{"compound": "tetragonal WCr₂PtC", "space_group": "P4/mmm", "method": "PBEsol+DMFT", "Sommerfeld constant [mJ/(mol K²)]": 20.840}
{"compound": "monoclinic TiVSn₂S₈", "space_group": "P2/m", "method": "PBEsol+DMFT", "Sommerfeld constant [mJ/(mol K²)]": 32.38}
{"compound": "CoNi7", "space_group": "Fm-3m", "system": "-1% biaxial strain in the (001) plane", "method": "PBEsol+DMFT", "Sommerfeld constant [mJ/(mol K²)]": 172.72}
{"compound": "orthorhombic Cr₄Cu₂CN", "space_group": "Pmm2", "method": "PBEsol+DMFT", "Sommerfeld constant [mJ/(mol K²)]": 23.000}
{"compound": "orthorhombic Y₅TiZn₆", "space_group": "Immm", "method": "PBEsol+DMFT", "Sommerfeld constant [mJ/(mol K²)]": 32.51}
{"compound": "orthorhombic NbCo₃", "space_group": "Fmmm", "method": "PBEsol+DMFT", "Sommerfeld constant [mJ/(mol K²)]": 33.244}
{"compound": "tetragonal TaRh₂Al", "space_group": "P4/mmm", "method": "PBEsol+DMFT", "Sommerfeld constant [mJ/(mol K²)]": 4.700}
{"compound": "hexagonal WFe₅", "space_group": "P6̄2m", "method": "PBEsol+DMFT", "Sommerfeld constant [mJ/(mol K²)]": 27.348}